First-principles data

compound  space group  method  result
chalcopyrite zinc silicon arsenide  No. 122  DFT (LDA)  unit cell volume 339.0 Å³; number of formula units Z 4; volume per atom 21.19 Å³
LiBiI4  No. 10  r2SCAN+rVV10  unit cell volume (6 atoms) 224.4 Å³
NbAl  No. 129  PET-MAD-S 1.6 (machine-learned potential)  unit cell volume (Z = 2) 69.55 Å³
MnPd5Sb  No. 123  DFT (LDA)  unit cell volume 109.9 Å³; number of atoms in the cell 7
ThGeTe4  No. 36  HSE06+D3  unit cell volume 739.9 Å³; number of formula units Z 4
C12H10BiCl3N2  No. 2  r2SCAN+rVV10  unit cell volume (56 atoms) 674.2 Å³
CrV2O7  No. 5  DFT (r2SCAN)  unit cell volume 253.4 Å³; number of formula units Z 2; volume per atom 12.67 Å³
Ag3Sb  No. 59  DFT (r2SCAN)  unit cell volume 155.6 Å³; number of formula units Z 2
YPdAu4  No. 160  hybrid DFT (HSE06)  unit cell volume (hexagonal axes) 342.1 Å³; number of atoms in the cell 18
Er-211 (Er211)  -  RPBE  unit cell volume 510.5 Å³; number of formula units Z 4; volume per atom 14.18 Å³
Ag2PbSiS2Se2  Fmm2  hybrid DFT (HSE06)  unit cell volume 805.7 Å³; number of formula units Z 4
PtNi3  C2/m  MEAM (force field)  unit cell volume (16 atoms) 194.1 Å³